First-principles data

| crystal | space group | theory | E_hull [meV per atom] | cohesive energy [eV atom⁻¹] | density [g/cc] | ΔEf with SOC [eV atom⁻¹] |
|---|---|---|---|---|---|---|
| monoclinic Cs2CeU2Se6 | C2/m, No. 12 | r2SCAN+rVV10 | 5 | 4.86 | 5.59 | -1.751 |